Computed values

| crystal | space group | functional | remark | result |
|---|---|---|---|---|
| Ag2AsBiO6 | C2, monoclinic | optPBE-vdW | - | cell volume 287.4 Å³; number of atoms in the cell 20 |
| In2Al4AsP3Sb2 | C2 | DFT-HSE06 | - | cell volume (Z = 2) 605.0 Å³ |
| AgCd2GaO4 | Ama2, orthorhombic | DFT-r2SCAN | - | cell volume 480.8 Å³; number of formula units Z 4 |
| BaTe2 | I4/mcm, tetragonal | r2SCAN+rVV10 | - | cell volume 463.2 Å³; number of formula units Z 4 |
| CeSnZn | P63/mmc, hexagonal | DFT-r2SCAN | - | cell volume (Z = 4) 306.2 Å³ |
| Br2ClIn2Rb | I4/mmm, tetragonal | DFT-HSE06 | - | cell volume 449.5 Å³; number of atoms in the cell 12 |
| In8TeS3Se4 | P3m1 | MACE-MPA-0+D3(BJ) (machine-learned potential) | - | cell volume 474.6 Å³; number of formula units Z 1 |
| Ge7Si | Cm, monoclinic | DFT-PBEsol | - | cell volume (16 atoms) 357.5 Å³; volume per atom 22.35 Å³ |
| C12H12N2Se2 | P-1, triclinic | HSE06+D3 | - | cell volume (Z = 1) 304.9 Å³; volume per atom 10.89 Å³ |
| NiCr2S4 | C2/m | DFT-PBEsol | - | cell volume (Z = 2) 202.7 Å³; volume per atom 14.48 Å³ |
| Cd4SSe3 | R3m | PW91 | - | cell volume (hexagonal axes, 24 atoms) 692.4 Å³ |
| AlPtRuSc | Pmmm, orthorhombic | DFT-r2SCAN | - | cell volume (4 atoms) 60.64 Å³ |
| WMoC2 | P63/mmc | DFT-PBE | - | cell volume 84.32 Å³; number of formula units Z 2 |
| Fe4Ge7Zr4 | Fmmm, orthorhombic | DFT-PBE | - | cell volume 1872 Å³; number of atoms in the cell 120; volume per atom 15.60 Å³ |
| Ca4Al6O13 | I-43m | rigid-ion Morse (force field) | - | cell volume (Z = 2) 672.1 Å³ |
| AlAu2GaY | P4/nmm, tetragonal | DFT-r2SCAN | - | cell volume (10 atoms) 195.1 Å³; volume per atom 19.51 Å³ |
| rock-salt TiN | Fm-3m | MEAM (force field) | - | cell volume 76.87 Å³; number of atoms in the cell 8; volume per atom 9.609 Å³ |
| Ti2NbCo4Al5 | Pm | MACE-MPA-0 (machine-learned potential) | - | cell volume 164.6 Å³; number of atoms in the cell 12 |
| FGdMoO4 | P21/c, monoclinic | r2SCAN+U | - | cell volume 405.2 Å³; number of formula units Z 4 |
| BaSrTi2O6 | I4mm | rigid-ion Morse (force field) | doubtful | cell volume 249.3 Å³; number of atoms in the cell 20 |
| BBiO3 | R-3c, rhombohedral | r2SCAN+rVV10 | - | cell volume (hexagonal axes, 30 atoms) 387.3 Å³ |
| In2Sc3P4N | Cm | DFT-r2SCAN | - | cell volume (20 atoms) 377.6 Å³ |
| Cd2Hg5Se7 | R3m, rhombohedral | PET-MAD-S 1.6 (machine-learned potential) | - | cell volume (hexagonal axes, 42 atoms) 1240 Å³; volume per atom 29.53 Å³ |
| C24H14N2O2Te2 | P21/c, monoclinic | r2SCAN+D3(BJ) | - | cell volume 950.1 Å³; number of atoms in the cell 88; volume per atom 10.80 Å³ |